| compound | symmetry | case | method | remark | result |
|---|---|---|---|---|---|
| Mg3HgSe4 | P-43m | self-trapped hole | r2SCAN+rVV10 | - | energy gain of the trapped state over the delocalized state 0.07 eV; level energy relative to the VBM (E − E_VBM) 0.85 eV; energy cost of the lattice distortion 0.78 eV |
| Na2CaP2S6·8H2O | C2/c | self-trapped electron | r2SCAN+rVV10 | - | energy gain of the trapped state over the delocalized state 0.67 eV; energy level below the conduction band minimum 2.19 eV; energy cost of the lattice distortion 1.52 eV |
| orthorhombic Sb2Se3 | Pnma | self-trapped electron | r2SCAN+rVV10 | The perfect crystal gains by a distortion that a defect or a carrier set off in another calculation, so it is probably unstable at 0 K, and these numbers are for the undistorted form; no self-trapped carrier was found | energy gain of the trapped state over the delocalized state 0.00 eV |
| Na3As | P63/mmc | self-trapped hole | DFT-r2SCAN | no self-trapped carrier was found | energy gain of the trapped state over the delocalized state 0.00 eV |
| Ca3Al2N4 | C2/c | self-trapped hole | DFT-r2SCAN | - | energy gain of the trapped state over the delocalized state 0.15 eV; level energy relative to the VBM (E − E_VBM) 0.74 eV; energy cost of the lattice distortion 0.59 eV |
| Sr2Zn2O2SeS | P3m1 | self-trapped hole | DFT-r2SCAN | no self-trapped carrier was found | energy gain of the trapped state over the delocalized state 0.00 eV |
| γ-Ca2SiO4 | Pnma | self-trapped electron | DFT-r2SCAN | - | energy gain of the trapped state over the delocalized state 0.07 eV; energy level below the conduction band minimum 1.21 eV; energy cost of the lattice distortion 1.14 eV |
| C15H12Br2N2O3 | Cc | self-trapped hole | r2SCAN+rVV10 | - | energy gain of the trapped state over the delocalized state 0.18 eV; level energy relative to the VBM (E − E_VBM) 0.48 eV; energy cost of the lattice distortion 0.30 eV |
| CuAlTeSe | Cc | self-trapped electron | DFT-r2SCAN | no self-trapped carrier was found | energy gain of the trapped state over the delocalized state 0.00 eV |
| Mg8B5N10I | Imma | self-trapped hole | DFT-r2SCAN | - | energy gain of the trapped state over the delocalized state 0.33 eV; level energy relative to the VBM (E − E_VBM) 1.04 eV; energy cost of the lattice distortion 0.71 eV; migration barrier 0.19 eV |
| BiZn2VO6 | P-1 | self-trapped electron | DFT-r2SCAN | - | energy gain of the trapped state over the delocalized state 0.60 eV; energy level below the conduction band minimum 1.41 eV; energy cost of the lattice distortion 0.81 eV; migration barrier 0.27 eV |